Computed values

We ran r2SCAN meta-GGA on Ge2 In1 Y2 (Cmmm) and found that its V$_{zz}$(Y) is 4.07 ×10²¹ V/m², its EFG asymmetry (Y) is 0.60, its V$_{zz}$(In) is 6.13 ×10²¹ V/m², its EFG asymmetry (In) is 0.45, its magnitude of the In quadrupole coupling constant is 114 MHz and its highest pure quadrupole resonance frequency of indium is 18.8 MHz.

When Cr1 F8 Na2 Tl1 (Cmmm) is calculated with r2SCAN+U, the d$_{NN}$(Cr–F) is 1.88 Å, the d$_{NN}$(Tl–F) is 2.07 Å and the d$_{NN}$(Na–F) is 2.22 Å.

When B1 F6 In1 Sr1 (P1) is calculated with r2SCAN+rVV10, the layer thickness d (between outermost atomic centres) is 4.60 Å, the bulk interlayer spacing is 6.96 Å and the closest interlayer contact distance is 2.90 Å.

When B2 Be1 Fe1 Ni2 (Fmm2) is calculated with r2SCAN meta-GGA, the modulus of elasticity in shear is 78 GPa and the modulus of elasticity is 210 GPa.

We ran r2SCAN with spin–orbit coupling on hole carriers in O1 Se1 Zn2 (I-42d) (remark: The undoped crystal's own electrons and holes change the coefficient by 10 μV/K or more up to 10¹⁸ per cm³ at 900 K, and the second set's often at heavier doping and lower temperature too. Those values hang on the gap, and on giving electrons and holes the same relaxation time. r2SCAN usually makes a gap too narrow. HSE06 gives these bands a gap of 1.80 eV) and found that its Seebeck coefficient S at T = 600 K and doping concentration 1e+18 cm⁻³ is 746 uV/K, its Seebeck coefficient S at T = 600 K and doping concentration 1e+19 cm⁻³ is 548 uV/K, its Seebeck coefficient S at T = 600 K and doping concentration 1e+20 cm⁻³ is 352 uV/K and its Seebeck coefficient S at T = 600 K and doping concentration 1e+21 cm⁻³ is 168 uV/K.

When TiAuAl (F-43m) is calculated with r2SCAN+SOC, the conduction-band effective mass is 0.78 m_0.

We ran r2SCAN+SOC on Au2 Ge2 Sr1 (110) (P4/nmm) (4.4 Å film) (remark: doubtful: it includes the strain energy of another functional's geometry) and found that its γ$_{surf}$ is 0.8 J/m².

We ran r2SCAN meta-GGA on Cr1 Ru1 Ta2 (Fm-3m) and found that its enthalpy of formation is -0.3 eV per atom.

When BaSn5Te7 (Cmcm) is calculated with r2SCAN+rVV10, the occupied Te 5s band centre relative to E$_F$ is -11.12 eV, the 5p-projected electron count per Te site in the occupied bands is 4.5 and the occupied Te 5p band centre relative to E$_F$ is -2.50 eV.

When electrons in Li2TeO3 (C2/c) is calculated with HSE06 with spin–orbit coupling, the Seebeck coefficient S at T = 900 K and doping concentration 1e+18 cm⁻³ is -714 uV/K, the Seebeck coefficient S at T = 900 K and doping concentration 1e+19 cm⁻³ is -516 uV/K, the Seebeck coefficient S at T = 900 K and doping concentration 1e+20 cm⁻³ is -318 uV/K and the Seebeck coefficient S at T = 900 K and doping concentration 1e+21 cm⁻³ is -122 uV/K.

When Ba2Zn2SnAs4 (C2/m) is calculated with r2SCAN+rVV10, the 5p-projected electron count per Ba site in the occupied bands is 6.0, the occupied Ba 5p band centre relative to E$_F$ is -13.42 eV, the 3d-projected electron count per Zn site in the occupied bands is 10, the occupied Zn 3d band centre relative to E$_F$ is -7.28 eV, the 5s-projected electron count per Sn site in the occupied bands is 1.8 and the occupied Sn 5s band centre relative to E$_F$ is -6.28 eV.

We ran PBE0@PBE on β-beryllium oxide (-1% biaxial strain in the (001) plane) and found that its computed minimum direct energy gap is 9.937 eV. When unstrained BeO (P63mc) is measured, the band gap is 10.6 eV.

When hole carriers in As2 Ga5 P1 S3 (Pmm2) is calculated with r2SCAN with spin–orbit coupling, the Seebeck coefficient S at T = 600 K and doping concentration 1e+18 cm⁻³ is 613 uV/K, the Seebeck coefficient S at T = 600 K and doping concentration 1e+19 cm⁻³ is 416 uV/K, the Seebeck coefficient S at T = 600 K and doping concentration 1e+20 cm⁻³ is 232 uV/K and the Seebeck coefficient S at T = 600 K and doping concentration 1e+21 cm⁻³ is 83 uV/K.

When the Si (001)–ZrPd$_3$ interface is calculated with r2SCAN with HSE06 band edges (remark: this method failed its lab check), the barrier height Φ$_{Bn}$ is 0.53 eV and the barrier height Φ$_{Bp}$ is 0.59 eV.

We ran r2SCAN meta-GGA on Li2ScO2F (P-3m1) (remark: doubtful) and found that its harmonic average of the effective mass of holes over crystal directions is 1.104 m_0.

When K6ZnO4 (P63mc) is calculated with r2SCAN meta-GGA, the conduction-band effective mass is 0.51 m_0.